Calculated properties

1. Cu₅Ag₄ (space group I4/mmm): DFT (PBEsol) unit cell volume (Z = 2) 247.2 Å³
2. YInTe₃ (space group Ama2): r²SCAN+rVV10 unit cell volume 754.2 Å³, number of atoms in the cell 20, volume per atom 37.71 Å³
3. rhombohedral CsGeCl3 (space group R3m): PBE+D3 unit cell volume (hexagonal axes, Z = 3) 476.7 Å³
4. hcp Li: PW91 unit cell volume 40.76 Å³, number of atoms in the cell 2
5. ordered InP₀.₂₅As₀.₅Sb₀.₂₅ (space group P4̄m2): TPSS unit cell volume (8 atoms) 240.4 Å³, volume per atom 30.04 Å³
6. InAlGaP₂As (space group C2): DFT (PBEsol) unit cell volume 544.6 Å³, number of atoms in the cell 24, volume per atom 22.69 Å³
7. cubic V₃Si: MS-PBEl unit cell volume 103.1 Å³, number of atoms in the cell 8, volume per atom 12.89 Å³
8. C (space group R3̄m): vdW-DF-cx unit cell volume (hexagonal axes) 105.5 Å³, number of atoms in the cell 12, volume per atom 8.794 Å³